Within r2SCAN, intermetallic Sc6Ru5Cu (Immm) is found to have an imaginary dielectric function ε2 (interband only) at 3 eV of 14 and an imaginary dielectric function ε2 (interband only) at 5 eV of 12. Within r2SCAN, Ta8WMo2 (C2/m) is found to have an imaginary dielectric function ε2 (interband only) at 3 eV of 18 and an imaginary dielectric function ε2 (interband only) at 5 eV of 17. Hf3ZrPt4 (Pm) was studied in r2SCAN, where its imaginary dielectric function ε2 (interband only) at 0.5 eV equals 53, its imaginary dielectric function ε2 (interband only) at 0.75 eV equals 37, its imaginary dielectric function ε2 (interband only) at 1 eV equals 24, its imaginary dielectric function ε2 (interband only) at 1.25 eV equals 21, its imaginary dielectric function ε2 (interband only) at 1.5 eV equals 19 and its imaginary dielectric function ε2 (interband only) at 2 eV equals 19. NbIrGe (Pnma) was studied in r2SCAN, where its imaginary dielectric function ε2 (interband only) at 0.5 eV equals 40, its imaginary dielectric function ε2 (interband only) at 0.75 eV equals 42, its imaginary dielectric function ε2 (interband only) at 1 eV equals 30, its imaginary dielectric function ε2 (interband only) at 1.25 eV equals 32, its imaginary dielectric function ε2 (interband only) at 1.5 eV equals 36 and its imaginary dielectric function ε2 (interband only) at 2 eV equals 27.